Simulation summary

Calculations on orthorhombic PbFeHf (Pnma) with PET-OMat-S (machine-learned potential) yield a cell volume of 231.7 Å³ and a number of formula units Z of 4.
Calculations on monoclinic HfGe4SiN8 (C2/m) with PET-OMat-S (machine-learned potential) yield a cell volume (28 atoms) of 295.4 Å³.
With r2SCAN+rVV10, we obtain for monoclinic CaGeI4 (P21/m) a cell volume (12 atoms) of 454.1 Å³.
Calculations on cubic Ru4Co3KO12 (Im-3) with r2SCAN yield a cell volume (40 atoms) of 408.8 Å³ and a volume per atom of 10.22 Å³.
With HSE06, we obtain for orthorhombic scandium oxide (Sc2O3) (Pbca) a cell volume of 457.2 Å³ and a number of formula units Z of 8.
With r2SCAN+rVV10, we obtain for tetragonal TiNaSiSb (P4/nmm) a cell volume of 173.8 Å³ and a number of atoms in the cell of 8.
With r2SCAN, we obtain for monoclinic TiLa2SnO6 (P21/c) a cell volume (Z = 2) of 287.1 Å³.
Calculations on VO2 (I41/amd) with MACE-MPA-0 (machine-learned potential) yield a cell volume (Z = 4) of 138.6 Å³.
With r2SCAN, we obtain for monoclinic Os5As4S6 (P21/c) a cell volume (30 atoms) of 490.5 Å³ and a volume per atom of 16.35 Å³.
With r2SCAN, we obtain for cubic Ga3Fe3Ge4 (Im-3m) a cell volume of 609.6 Å³, a number of formula units Z of 4 and a volume per atom of 15.24 Å³.
Calculations on rhombohedral SbScSe2Te (R3m) with PBE+D3(BJ) yield a cell volume (hexagonal axes, 15 atoms) of 393.3 Å³ and a volume per atom of 26.22 Å³.
With PBEsol, we obtain for tetragonal MoHf4Si3 (I4/mcm) a cell volume of 543.7 Å³ and a number of formula units Z of 4.
With PET-MAD-S 1.6 (machine-learned potential), we obtain for trigonal MgRaAsH (P3m1) a cell volume (Z = 1) of 98.15 Å³.
With PET-OMat-S (machine-learned potential), we obtain for monoclinic tin dioxide (SnO2) (C2/c) a cell volume of 401.6 Å³ and a number of atoms in the cell of 24.
Calculations on orthorhombic GaCu2BSe4 (Ama2) with PBEsol yield a cell volume (32 atoms) of 610.6 Å³ and a volume per atom of 19.08 Å³.
Calculations on Ag2SnGeSi2P6 (P1) with optPBE-vdW yield a cell volume of 262.1 Å³, a number of atoms in the cell of 12 and a volume per atom of 21.84 Å³.
With r2SCAN, we obtain for cubic In8Au3Ag (Pm-3m) a cell volume of 286.2 Å³ and a number of formula units Z of 1.
With N12, we obtain for monoclinic SnAgAu4 (C2/m) a cell volume of 217.8 Å³, a number of formula units Z of 2 and a volume per atom of 18.15 Å³.
With MS-B86bl, we obtain for orthorhombic Sn8AuAg (C222) a cell volume (20 atoms) of 507.2 Å³.
With r2SCAN+U, we obtain for orthorhombic CuLuO3 (Cmc21) a cell volume (60 atoms) of 709.2 Å³.
Calculations on Mn (P63/mmc) with MEAM (force field) yield a cell volume (6 atoms) of 75.03 Å³.
With r2SCAN, we obtain for monoclinic PaAg2LiS4 (P2/m) a cell volume of 161.7 Å³ and a number of atoms in the cell of 8.
Calculations on SiZr3O8 (Pmm2) with PBE yield a cell volume (Z = 1) of 135.4 Å³.
With PBEsol, we obtain for AlN (P-6m2) a cell volume of 17.65 Å³, a number of atoms in the cell of 2 and a volume per atom of 8.825 Å³.